DFT results

| Compound | Symmetry | Functional | Result |
|---|---|---|---|
| Na2W4O13 | P-1 | DFT (r2SCAN) | unit cell volume 551.4 Å³; number of atoms in the cell 38 |
| Cs2CdCl2Br2 | I4/mmm | r2SCAN-L | unit cell volume 497.4 Å³; number of formula units Z 2 |
| Sc6Se5S | C2/m, no. 12 | DFT-PBEsol | unit cell volume 463.5 Å³; number of atoms in the cell 24 |
| Rh2Ta | P21/m, no. 11 | DFT (LDA) | volume of the conventional unit cell 87.07 Å³; number of formula units Z 2 |
| Sc | Fm-3m | PET-MAD-S 1.6 (machine-learned potential) | conventional cell volume 101.5 Å³; number of atoms in the cell 4; volume per atom 25.38 Å³ |
| Al4CuRu | P4/nbm, no. 125 | DFT-PBEsol | unit cell volume (Z = 2) 181.8 Å³ |
| Zn3Hg3CdTe7 | R3m, no. 160 | SevenNet-l3i5 (machine-learned potential) | unit cell volume (hexagonal axes, Z = 3) 1410 Å³; volume per atom 33.58 Å³ |
| PdFe6LiN2 | Cmme, no. 67 | DFT (r2SCAN) | cell volume (Z = 4) 444.8 Å³; volume per atom 11.12 Å³ |
| CdMg2Ir4Si | Fmm2, no. 42 | DFT (r2SCAN) | cell volume V (Z = 4) 464.9 Å³; volume per atom 14.53 Å³ |
| Ta2NbGe6 | C222 | DFT (LDA) | cell volume V (Z = 2) 279.8 Å³ |
| Cs5NaCl6 | C2/m | r2SCAN+rVV10 | unit-cell volume (24 atoms) 903.1 Å³ |
| Ge3As4 | I-43d, no. 220 | SevenNet-l3i5 (machine-learned potential) | volume of the conventional unit cell (28 atoms) 673.3 Å³ |
| Cu2AgSbSe4 | I-42m, no. 121 | DFT-PBEsol | unit cell volume (16 atoms) 376.2 Å³; volume per atom 23.51 Å³ |
| wurtzite AlAs | P63mc | PET-OMAD-S (machine-learned potential) | unit cell volume (4 atoms) 91.57 Å³ |
| BaAgSF | P4/nmm, no. 129 | DFT (r2SCAN) | unit-cell volume 168.8 Å³; number of formula units Z 2 |
| InCu2Ba2 | C2/c, no. 15 | DFT (r2SCAN) | unit-cell volume 565.6 Å³; number of formula units Z 4; volume per atom 28.28 Å³ |